First-principles data

Task: estimate the r2SCAN meta-GGA result for AlBNP in R3m.
Answer: cell volume (hexagonal axes, 24 atoms) 274.5 Å³

Task: estimate the r2SCAN meta-GGA result for As4Ca2CeHf in P2/m.
Answer: cell volume 197.3 Å³, number of atoms in the cell 8 and volume per atom 24.66 Å³

Task: estimate the EAM (force field) result for Al3CuPt4 in Fmmm (remark: doubtful: it relaxed to a cell whose proportions differ from the given one's by over 8%).
Answer: cell volume 466.0 Å³, number of formula units Z 4 and volume per atom 14.56 Å³

Task: estimate the WC result for AlB3P4 in P-43m.
Answer: cell volume 109.6 Å³ and number of formula units Z 1

Q: What does DFT (PBE) give for magnesium metagermanate in C2/c?
A: The cell volume (40 atoms) is 489.2 Å³ and the volume per atom is 12.23 Å³.

Task: estimate the r2SCAN meta-GGA result for Al3TaTi2 in Cmmm.
Answer: cell volume (12 atoms) 193.8 Å³

Task: estimate the HSE06 hybrid DFT result for V5Pd in Cmmm.
Answer: cell volume (12 atoms) 159.0 Å³ and volume per atom 13.25 Å³

Q: What does r2SCAN meta-GGA give for silver aluminum ditelluride in P-4m2?
A: The cell volume (Z = 1) is 122.7 Å³.

Task: estimate the r2SCAN+rVV10 result for As2SbSeY4 in P2/m.
Answer: cell volume (Z = 1) 204.2 Å³

Q: What does r2SCAN+rVV10 give for caesium tin bromide in Pnma?
A: The cell volume (20 atoms) is 712.6 Å³.

Task: estimate the DFT (PBE) result for layered perovskite dipotassium nickel tetrafluoride.
Answer: cell volume 219.2 Å³, number of formula units Z 2 and volume per atom 15.66 Å³

Q: What does HSE06 hybrid DFT give for HfO8Sr6 in Fm-3m?
A: The cell volume (Z = 4) is 1037 Å³.

Q: What does r2SCAN meta-GGA give for FrO4TaTl2 in I-42m?
A: The cell volume (16 atoms) is 366.8 Å³.

Task: estimate the DFT (PBEsol) result for strontium acetylide in P2.
Answer: cell volume 199.1 Å³ and number of formula units Z 4

Task: estimate the DFT (PBEsol) result for Li3Na3P2 in Pmmm.
Answer: cell volume (8 atoms) 203.2 Å³

Q: What does r2SCAN meta-GGA give for Co3Cu4 in I4/mmm?
A: The cell volume (14 atoms) is 156.8 Å³.

Q: What does rev-vdW-DF2 give for C2N2Te2 in P212121?
A: The cell volume is 555.5 Å³ and the number of formula units Z is 4.

Task: estimate the r2SCAN meta-GGA result for Al4MgZn in Cmc21.
Answer: cell volume 399.1 Å³ and number of formula units Z 4

Q: What does r2SCAN meta-GGA give for AlAsInP in P3m1?
A: The cell volume (12 atoms) is 291.0 Å³.

Q: What does optB88-vdW give for metallic lithium in Im-3m?
A: The cell volume is 40.14 Å³ and the number of atoms in the cell is 2.

Q: What does DFT (PBE) give for Ce2O6PbSn in R3?
A: The cell volume (hexagonal axes) is 523.5 Å³ and the number of atoms in the cell is 30.

Task: estimate the r2SCAN-L result for ZrSiO4 in I41/amd.
Answer: cell volume (Z = 4) 263.6 Å³ and volume per atom 10.98 Å³

Q: What does DFT (PBEsol) give for L21 AlRu2Ta?
A: The cell volume (16 atoms) is 229.6 Å³.

Q: What does rev-vdW-DF2 give for TiSn3Se8 in P2/m?
A: The cell volume (Z = 1) is 308.1 Å³.

Task: estimate the HSE06 hybrid DFT result for CGeSi2 in C2/m.
Answer: cell volume 244.8 Å³ and number of atoms in the cell 16

Task: estimate the r2SCAN+rVV10 result for Ag2CaSe4Si in I222.
Answer: cell volume 381.0 Å³ and number of formula units Z 2

Task: estimate the PBE+D3(BJ) result for AlGa3SSeTe2 in P3m1.
Answer: cell volume 212.5 Å³ and number of atoms in the cell 8

Task: estimate the DFT (PBE) result for low quartz (silicon(IV) oxide).
Answer: cell volume 120.9 Å³, number of atoms in the cell 9 and volume per atom 13.43 Å³

Task: estimate the r2SCAN meta-GGA result for Mo3N6NbZr2 in P3m1.
Answer: cell volume 131.5 Å³ and number of atoms in the cell 12

Task: estimate the DFT (PBE) result for In3NiY8 in P63mc.
Answer: cell volume (24 atoms) 661.7 Å³ and volume per atom 27.57 Å³

Q: What does HSE06 hybrid DFT give for Ga2NbO8Ta in P2?
A: The cell volume (12 atoms) is 127.2 Å³.

Q: What does HSE06 hybrid DFT give for As4Sn3 in I-43d?
A: The cell volume (Z = 4) is 769.5 Å³.